First-principles data

Q: What does r2SCAN+U give for Sc2MoO6 (No. 136)?
A: The formation enthalpy is -3.04 eV atom⁻¹.

Task: estimate the r2SCAN+rVV10 result for La4Cu2O (I4/mmm).
Answer: formation enthalpy -0.93 eV atom⁻¹